First-principles data

crystal  space group  system  method  computed band gap [eV]  experiment
rhombohedral InNaCl3  R3  -  r2SCAN+rVV10  2.83  -
alpha-quartz germanium dioxide(10-11) surface  -  6.9 Å film  HISS  4.33  bulk GeO2 (hexagonal, quartz type, P3121): band gap = 6.6 eV
monoclinic ScAs3Se6  C2/c  -  r²SCAN  1.38  -
tetragonal AgPt5Si  P4/mmm  -  LDA+SOC  0.00  -